Calculated properties

Pb3GeS4 [I4/mmm, no. 139] by r2SCAN+rVV10 -> unit cell volume 395.5 Å³, number of atoms in the cell 16, volume per atom 24.72 Å³
2H-CuInO2 [P63/mmc] by PBEsol -> unit cell volume 109.5 Å³, number of formula units Z 2
w-BN [P63mc, no. 186] by rVV10 -> unit cell volume 24.15 Å³, number of atoms in the cell 4, volume per atom 6.037 Å³
ErScP2O8 [I-4m2, no. 119] by SevenNet-0 (machine-learned potential) -> unit cell volume 274.2 Å³, number of atoms in the cell 24, volume per atom 11.42 Å³
Fr2Li2HfTe4 [C222] by r2SCAN+rVV10 -> unit cell volume 684.5 Å³, number of formula units Z 2
Sc2Se3 [R-3m, no. 166] by vdW-DF-C09 -> unit cell volume (hexagonal axes) 351.9 Å³, number of formula units Z 3
Ti6CrSb2 [Amm2, no. 38] by PET-OMAD-S (machine-learned potential) -> unit cell volume 307.3 Å³, number of atoms in the cell 18
Tl2TiF6 [P-3m1, no. 164] by PBE -> unit cell volume (9 atoms) 158.2 Å³, volume per atom 17.58 Å³
K2MnFeF6 [P21/m] by PBE+U -> unit cell volume (Z = 2) 300.0 Å³
Sc2MgB6 [P6/mmm, no. 191] by r2SCAN -> unit cell volume 89.01 Å³, number of atoms in the cell 9, volume per atom 9.890 Å³
ZrAl [Pbcm, no. 57] by r2SCAN -> unit cell volume (Z = 12) 471.4 Å³
Ag2CuIn9 [C2/m, no. 12] by PET-OMat-S (machine-learned potential) (remark: doubtful: it relaxed to a cell whose proportions differ from the given one's by over 8%) -> unit cell volume (24 atoms) 582.9 Å³
Ti5GeSb2 [I4/mcm] by r2SCAN -> unit cell volume 561.3 Å³, number of formula units Z 4
NiHfF6 [Fm-3m, no. 225] by PBE+U -> unit cell volume (32 atoms) 528.6 Å³, volume per atom 16.52 Å³
ScRuRhGa [F-43m, no. 216] by PBEsol -> unit cell volume 233.1 Å³, number of atoms in the cell 16
La4Ni3O10 [Cmce] by r2SCANh -> unit cell volume (Z = 4) 825.5 Å³
TiNbMoAl [P4mm, no. 99] by SevenNet-0 (machine-learned potential) -> unit cell volume (4 atoms) 65.97 Å³
BeSe2 [Pa-3, no. 205] by HSE06 -> unit cell volume 204.7 Å³, number of atoms in the cell 12, volume per atom 17.06 Å³
Ti2Nb3Ge3 [P3, no. 143] by r2SCAN -> unit cell volume 266.6 Å³, number of atoms in the cell 16
CaUHf22O24N16 [P1, no. 1] by r2SCANh -> unit cell volume 901.1 Å³, number of formula units Z 1
Ca2Au2Zn15 [R-3m] by r2SCAN -> unit cell volume (hexagonal axes, 57 atoms) 920.5 Å³, volume per atom 16.15 Å³
Zr2O [Pnnm, no. 58] by HSE12s -> unit cell volume 93.98 Å³, number of atoms in the cell 6, volume per atom 15.66 Å³
PdPtTe2 [P-3m1, no. 164] by revPBE -> unit cell volume (Z = 1) 92.36 Å³, volume per atom 23.09 Å³
Mg2SrWO6 [C2/m, no. 12] by PBEsol -> unit cell volume 265.1 Å³, number of atoms in the cell 20
Ba3FeWMoO9 [P4mm, no. 99] by r2SCAN -> unit cell volume (15 atoms) 202.2 Å³
V11Fe [Immm, no. 71] by r2SCAN+rVV10 -> unit cell volume 307.0 Å³, number of atoms in the cell 24
TiRuRhIn [F-43m, no. 216] by revTPSS -> unit cell volume (16 atoms) 243.2 Å³
CoZrCl5F [P1] by r2SCAN+U -> unit cell volume (8 atoms) 204.7 Å³, volume per atom 25.59 Å³
LaYMn4Si4 [P4/mmm] by PBE -> unit cell volume 163.7 Å³, number of atoms in the cell 10
Li2MgCoF6 [R3] by CAM-B3LYP -> unit cell volume (hexagonal axes, 30 atoms) 302.5 Å³
Ti3Nb3Al2C4 [P-3m1, no. 164] by SevenNet-l3i5 (machine-learned potential) -> unit cell volume (12 atoms) 158.7 Å³
KHf2N3 [P-3m1, no. 164] by PBEsol -> unit cell volume (Z = 1) 81.35 Å³